First-principles data

crystal  space group  theory  result
Rh3IrPt4  I4/mmm  r2SCAN  shear modulus of elasticity 119 GPa; elastic modulus 313 GPa; Poisson's ratio σ 0.32; calculated density 18.3 g/cm3; bulk modulus −V(∂P/∂V) 288 GPa; A^U 0.24
Y3Ag3Zn8  Immm  r2SCAN  shear modulus of elasticity 36.3 GPa; elastic modulus 95.5 GPa; Poisson's ratio σ 0.32; calculated density 7.25 g/cm3; bulk modulus −V(∂P/∂V) 86.8 GPa; A^U 0.59
LaAgPb  P6_3mc  r2SCAN  shear modulus of elasticity 34.5 GPa; elastic modulus 87.5 GPa; Poisson's ratio σ 0.27; calculated density 9.10 g/cm3; bulk modulus −V(∂P/∂V) 61.1 GPa; A^U 0.21
Mn3Ir  P63/mmc  r2SCAN  shear modulus of elasticity 57 GPa; elastic modulus 150 GPa